Simulation summary

Task: estimate the DFT-r2SCAN result for amorphous CoSiB (atomic ratio Co:Si:B = 68:20:12) (remark: a learned potential made the glass; some cells are partly ordered).
Answer: specific mass 7.63 g/cm³

Q: What does r2SCAN+rVV10 give for amorphous B–Si–P–Al–O (16.4 at.% B, 9.3 at.% Si, 6.4 at.% P, 3.6 at.% Al and 64.4 at.% O) (remark: a learned potential made the glass)?
A: The gravimetric density is 2.259 g/cm³, the elastic modulus is 51.930 GPa, the avg. CN of cations is 3.616, the avg. bond length is 1.520 Å and the ΔEf is -2.662 eV/atom.

Task: estimate the DFT-r2SCAN result for Ni3Ga2Ge in C2/m.
Answer: volumetric mass density 8.25 g/cm³, decomposition energy ΔEd (compound minus competing phases) 50 meV atom⁻¹, cohesive energy Ec 4.23 eV/atom and density of states at the Fermi energy 0.41 per eV per atom

Measurements on MnF3 (triclinic, distorted rhombohedral, P-1) find a density of 3.66 g/cm³ (powder, X-ray diffraction).
Task: estimate the r2SCAN+U+rVV10 result for manganese trifluoride in Pnma, no. 62.
Answer: volumetric mass density 3.71 g/cm³

Task: estimate the DFT-r2SCAN result for Ba2Cd2O2SeTe in P3m1, no. 156.
Answer: volumetric mass density 5.694 g/cm³, mean nearest-neighbour distance 2.405 Å, cell length a 4.385 Å and unit-cell edge length c 12.93 Å

Task: estimate the r2SCAN+rVV10 result for amorphous SbTeS (atomic ratio Sb:Te:S = 53:28:19) (remark: a learned potential made the glass).
Answer: specific mass 5.48 g/cm³

Q: What does DFT-r2SCAN give for SrCa2BiN3 in C2/m, no. 12?
A: The volumetric mass density is 4.55 g/cm³, the decomposition energy ΔEd (compound minus competing phases) is 57 meV atom⁻¹, the cohesive energy Ec is 4.04 eV/atom and the density of states at the Fermi energy is 0.25 per eV per atom.

In the lab, unstrained Ag (Fm-3m) shows a density of 10.5 g/cm³ (pure).
Q: What does DFT-r2SCAN give for face-centered cubic elemental silver (+0.75% biaxial strain in the (110) plane)?
A: The volumetric mass density is 10.28 g/cm³, the mean nearest-neighbour distance is 2.881 Å, the shortest Ag–neighbor distance in the first coordination shell is 2.881 Å, the largest Ag–ligand distance in the first coordination shell is 2.924 Å and the out-of-plane strain normal to (110) is -0.751 %.

Task: estimate the DFT-r2SCAN result for Li4Ba4BeB29 in P4mm, no. 99.
Answer: volumetric mass density 3.76 g/cm³, decomposition energy ΔEd (compound minus competing phases) 60 meV atom⁻¹, cohesive energy Ec 5.57 eV/atom and density of states at the Fermi energy 0.12 per eV per atom

Q: What does r2SCAN+U give for Ba3FeTa2O9 in C2/m, no. 12?
A: The volumetric mass density is 7.77 g/cm³.

Experimentally, Hf0.5Ti0.5O2 (Pbcn) has a density of 7.21 g/cm³.
Q: What does r2SCAN+rVV10 give for ordered Hf0.5Ti0.5O2 in P2/c, no. 13?
A: The volumetric mass density is 7.74 g/cm³ and the cohesive energy Ec is 7.45 eV/atom.

Task: estimate the r2SCAN+rVV10 result for amorphous Zn–Ge–Ga–O (28.3 at.% Zn, 10.9 at.% Ge, 4.3 at.% Ga and 56.5 at.% O) (remark: a learned potential made the glass).
Answer: specific mass 5.14 g/cm³

As measured, BaTiSi3O9 (P-6c2) has a density of 3.7 g/cm³ (benitoite, specific gravity of natural mineral).
Task: estimate the r2SCAN+rVV10 result for BaTiSi3O9 in P-6c2, no. 188.
Answer: volumetric mass density 3.69 g/cm³, decomposition energy ΔEd (compound minus competing phases) -19 meV atom⁻¹ and cohesive energy Ec 6.62 eV/atom

Q: What does DFT-r2SCAN give for Tl4RaSe7 in Pmn2_1, no. 31?
A: The volumetric mass density is 6.92 g/cm³, the decomposition energy ΔEd (compound minus competing phases) is 50 meV atom⁻¹ and the cohesive energy Ec is 2.89 eV/atom.

Task: estimate the DFT-r2SCAN result for Sr2Ag3AuIn4 in P-4m2, no. 115.
Answer: volumetric mass density 7.57 g/cm³

Task: estimate the r2SCAN+rVV10 result for C8H16B2CaN4 in Ccce, no. 68.
Answer: volumetric mass density 1.23 g/cm³

Task: estimate the DFT-r2SCAN result for PtN2 in Pa-3.
Answer: volumetric mass density 13.23 g/cm³, decomposition energy ΔEd (compound minus competing phases) 359 meV atom⁻¹ and cohesive energy Ec 4.74 eV/atom

Q: What does r2SCAN+rVV10 give for Li4Pd2GeTe in P-4m2, no. 115?
A: The volumetric mass density is 6.09 g/cm³, the decomposition energy ΔEd (compound minus competing phases) is 130 meV atom⁻¹, the cohesive energy Ec is 3.40 eV/atom and the density of states at the Fermi energy is 0.24 per eV per atom.

Task: estimate the r2SCAN+rVV10 result for amorphous Ti–Al–O (21.4 at.% Ti, 14.3 at.% Al and 64.3 at.% O) (remark: a learned potential made the glass).
Answer: specific mass 3.63 g/cm³

Task: estimate the DFT-r2SCAN result for Ga4PBiSb2 in R3m, no. 160.
Answer: volumetric mass density 5.781 g/cm³, mean nearest-neighbour distance 2.557 Å, cell length a 4.260 Å, unit-cell edge length c 41.81 Å and average Ga-site bond length (first coordination sphere) 2.609 Å

Task: estimate the DFT-HSE06 result for MgSrNF in R3m.
Answer: volumetric mass density 3.195 g/cm³, mean nearest-neighbour distance 2.277 Å, cell length a 3.546 Å and average of the 3 shortest interatomic distances from the Mg site 2.149 Å

Task: estimate the DFT-r2SCAN result for Pr4Ga3Ge in Pmm2, no. 25.
Answer: volumetric mass density 6.58 g/cm³, decomposition energy ΔEd (compound minus competing phases) 3 meV atom⁻¹ and density of states at the Fermi energy 0.52 per eV per atom

Task: estimate the r2SCAN+rVV10 result for MoNSeO7 in P-1, no. 2.
Answer: volumetric mass density 3.83 g/cm³, decomposition energy ΔEd (compound minus competing phases) 13 meV atom⁻¹ and cohesive energy Ec 4.46 eV/atom

Task: estimate the DFT-r2SCAN result for Sr2AgZn2V3O12 in I4_1/acd, no. 142.
Answer: volumetric mass density 4.94 g/cm³ and cohesive energy Ec 5.33 eV/atom